Computed values

## Y4AuS2 (space group Cmcm)
r2SCAN results
density of states at the Fermi energy including spin-orbit interaction: 0.44 per eV per atom

## C14H11NO (space group P-1)
HSE06 results
computed direct gap Eg^dir: 3.79 eV
computed band-gap energy (incl. SOC): 3.79 eV